First-principles data

chalcopyrite MgSnP2 was studied in r²SCAN, where its density ρ equals 3.40 g/cc, its energy relative to competing phases equals -10 meV/atom and its crystal binding energy relative to isolated atoms equals 3.35 eV/atom.